We ran PBEsol+DMFT on NbO-type MoN and found that its electronic heat capacity coefficient γ is 2.262 mJ/(mol K²).

When HfZrCu (Cmcm) is calculated with DFT (r2SCAN), the energy above hull is 6 meV/atom, the cohesive energy is 5.45 eV/atom, the states at Fermi level is 0.49 per eV per atom, the unenhanced Sommerfeld coefficient is 3.48 mJ/(mol K²), the density is 9.75 g/cm³ and the formation energy with spin-orbit coupling is -0.139 eV/atom.

When K4Cu3MgF12 (potassium copper magnesium fluoride) (Cmmm) is calculated with DFT (r2SCAN), the energy above hull is 21 meV/atom, the cohesive energy is 4.03 eV/atom, the states at Fermi level is 0.13 per eV per atom, the unenhanced Sommerfeld coefficient is 6.2 mJ/(mol K²) and the density is 3.87 g/cm³.

When the Mg-Zr-Mo compound MgZrMo (P4/nmm) is calculated with DFT (r2SCAN), the energy above hull is 82 meV/atom, the cohesive energy is 4.33 eV/atom, the states at Fermi level is 0.77 per eV per atom, the unenhanced Sommerfeld coefficient is 5.43 mJ/(mol K²) and the density is 5.77 g/cm³.

We ran r2SCAN+rVV10 on amorphous Zn69W19Sn12 oxide (remark: a learned potential made the glass) and found that its vibrational entropy at 300 K is 2.72 k_B per atom and its zero-point energy is 64.2 meV/atom.

We ran r2SCAN, harmonic, at constant volume on RbSbTeO6 (Imma) (element: Rb) and found that its harmonic heat capacity at 298 K by r2SCAN is 168.3 J/(mol K).

We ran DFT (r2SCAN) on SnNb3Se6 (tin niobium selenide) (P6322) and found that its energy above hull is 0.0 meV/atom, its cohesive energy is 4.71 eV/atom, its states at Fermi level is 0.35 per eV per atom, its unenhanced Sommerfeld coefficient is 8.3 mJ/(mol K²), its density is 6.02 g/cm³ and its formation energy with spin-orbit coupling is -0.932 eV/atom.

We ran DFT (r2SCAN) on Y8Ge5As (I-4) and found that its energy above hull is 27 meV/atom, its cohesive energy is 5.03 eV/atom, its states at Fermi level is 0.73 per eV per atom, its unenhanced Sommerfeld coefficient is 24.1 mJ/(mol K²) and its density is 5.56 g/cm³.

We ran PET-OMAD-S (machine-learned potential) on Ba2SSe (R-3m) and found that its entropy at 298.15 K is 173.80 J/(mol K).

When ScNbP (scandium niobium phosphide) (Pnma) is calculated with PBEsol+DMFT, the electronic heat capacity coefficient γ is 3.495 mJ/(mol K²).

When Ag2MnAlTe4 (silver manganese aluminum telluride) (I-4) is calculated with r2SCAN+rVV10, the vibrational entropy (50 K) is 77.6 J/(mol K), the vibrational entropy (100 K) is 162.4 J/(mol K), the vibrational entropy (200 K) is 278.4 J/(mol K), the vibrational entropy (298 K) is 353.6 J/(mol K), the vibrational entropy (600 K) is 489.6 J/(mol K) and the vibrational entropy (1000 K) is 591.2 J/(mol K).

When the Mn-Ni-Ga compound MnNi5Ga6 (Immm) is calculated with PBEsol+DMFT (remark: not the ground state), the electronic heat capacity coefficient γ is 42.49 mJ/(mol K²).

When amorphous Si70N30 at 2.320 g/cm³ is calculated with r2SCAN+rVV10 (remark: a learned potential made the glass), the vibrational entropy at 300 K is 1.89 k_B per atom and the zero-point energy is 81.3 meV/atom.

We ran DFT (r2SCAN) on Sc2YGeC (P4/mmm) and found that its energy above hull is 109 meV/atom, its cohesive energy is 5.50 eV/atom, its states at Fermi level is 0.47 per eV per atom, its unenhanced Sommerfeld coefficient is 5.50 mJ/(mol K²) and its density is 4.58 g/cm³.

We ran r2SCAN, harmonic, at constant volume on wurtzite GaP and found that its harmonic heat capacity at 298 K by r2SCAN is 43.4 J/(mol K). As measured, GaP (F-43m) has a heat capacity of 43.2 J/(mol K) (300 K).

When Y3(SeO3)4F (P63) is calculated with DFT (r2SCAN), the vibrational entropy (50 K) is 42 J/(mol K), the vibrational entropy (100 K) is 130 J/(mol K), the vibrational entropy (200 K) is 304 J/(mol K), the vibrational entropy (298 K) is 444 J/(mol K), the vibrational entropy (600 K) is 744 J/(mol K) and the vibrational entropy (1000 K) is 986 J/(mol K).

When Gd3GaO6 (gadolinium gallium oxide) (Cmc21) is calculated with a learned potential, harmonic, at constant volume, without any electrons' part, on a structure that the potential relaxed and DFT didn't, the harmonic heat capacity at 298 K by a learned potential is 200 J/(mol K).

We ran PBEsol+DMFT on AuMo4GeC2 (P-6m2) and found that its electronic heat capacity coefficient γ is 10.936 mJ/(mol K²).

We ran DFT (r2SCAN) on the Zr-Mn-Fe compound Zr2MnFe3 (P63/mmc) and found that its energy above hull is 23 meV/atom, its cohesive energy is 4.94 eV/atom, its states at Fermi level is 0.38 per eV per atom, its unenhanced Sommerfeld coefficient is 5.40 mJ/(mol K²) and its density is 7.34 g/cm³.

When Y2Pt3AlGe4 (P-4m2) is calculated with DFT (r2SCAN), the energy above hull is 79 meV/atom, the cohesive energy is 5.33 eV/atom, the states at Fermi level is 0.20 per eV per atom, the unenhanced Sommerfeld coefficient is 4.8 mJ/(mol K²), the density is 9.81 g/cm³ and the formation energy with spin-orbit coupling is -0.881 eV/atom.

When ScPd6As (P4/mmm) is calculated with DFT (r2SCAN), the energy above hull is 113 meV/atom, the cohesive energy is 4.47 eV/atom, the states at Fermi level is 0.30 per eV per atom, the unenhanced Sommerfeld coefficient is 5.60 mJ/(mol K²) and the density is 10.23 g/cm³.

We ran DFT (r2SCAN) on K3GeO3NH2 (P-1) and found that its vibrational entropy (50 K) is 23 J/(mol K), its vibrational entropy (100 K) is 74 J/(mol K), its vibrational entropy (200 K) is 161 J/(mol K), its vibrational entropy (298 K) is 227 J/(mol K), its vibrational entropy (600 K) is 363 J/(mol K) and its vibrational entropy (1000 K) is 475 J/(mol K).

When Sr3Co2TiO9 (strontium cobalt titanium oxide) (C2) is calculated with r2SCAN+U, the energy above hull is 50 meV/atom, the states at Fermi level is 0.09 per eV per atom, the unenhanced Sommerfeld coefficient is 3.1 mJ/(mol K²) and the density is 5.46 g/cm³.

When CuGaSeS (Cc) is calculated with DFT (r2SCAN), the isochoric heat capacity (50 K) is 28.8 J/(mol K), the isochoric heat capacity (100 K) is 58.4 J/(mol K), the isochoric heat capacity (200 K) is 84.0 J/(mol K), the isochoric heat capacity (298 K) is 92.0 J/(mol K), the isochoric heat capacity (600 K) is 97.6 J/(mol K) and the isochoric heat capacity (1000 K) is 99.2 J/(mol K).